compound, symmetry, system, method, remark, result
PbAl12O19, No. 194, neutral oxygen vacancy, r2SCAN, -, vacancy-induced change in total magnetic moment 0.00 Bohr magnetons
a-TeO2, -, nitrogen interstitial, HSE06, this method missed its lab check; a learned potential made the glass, "standard deviation over sites of the vertical charge transition level above the VBM, charge +1 to 0 0.19 eV; standard deviation over sites of the vertical charge transition level above the VBM, charge 0 to +1 0.25 eV; standard deviation over sites of the vertical charge transition level above the VBM, charge -1 to 0 0.30 eV; standard deviation over sites of the vertical charge transition level above the VBM, charge -2 to -3 0.30 eV"
BeZn3Te4, P-43m, -0.75% biaxial strain in the (111) plane, PBEsol, -, frequency of the lowest Γ-point optical mode (negative values denote imaginary frequencies) 58.11 cm-1; mean high-frequency relative permittivity 8.597; polarization-averaged long-wavelength refractive index 2.932; linear birefringence (e-ray index minus o-ray index) 0.015
"P6/mmm NbB2(0001) on Fm-3m SnF3(111), fit 2", -, -, r2SCAN+rVV10, this method failed a lab check: work of separation, work of separation 1.67 J m⁻²
BaSrY2F10, C2/m, -, HSE06, -, heat of formation -4.18 eV atom⁻¹
Rb2CuTaTe4, No. 70, -, r2SCAN+rVV10, -, "κph,a (300 K, r2SCAN BTE) 0.71 W/(m·K); lattice thermal conductivity along the b axis at room temperature (BTE, r2SCAN) 0.43 W/(m·K); lattice thermal conductivity along [001] at room temperature obtained by solving the BTE with r2SCAN force constants 0.25 W/(m·K); r2SCAN BTE mean free path Λ50 at 50% thermal conductivity accumulation at room temperature 11.8 nm; lattice contribution to the thermal conductivity at room temperature (directional average, single isotope per element, r2SCAN + BTE) 0.47 W/(m·K); proportion of heat-carrying phonon scattering due to four-phonon interactions in an r2SCAN BTE calculation at room temperature 15.7 %"
YNi4ZnGa2, No. 166, -, r2SCAN, -, modulus of rigidity (G) 48.3 GPa; Young's modulus E 129 GPa; transverse contraction ratio 0.33; density ρ 7.74 g cm⁻³; bulk modulus B 124 GPa; universal anisotropy index (5G_V/GR + KV/KR − 6) 0.86
F-43m BN(110) on Pmc21 AlGaN2(100) [wurtzite (11-20)], -, -, r2SCAN+rVV10, -, work of separation 1.26 J m⁻²; minimum distance across the interface d_min 1.45 Å; interfacial dipole energy 0.98 eV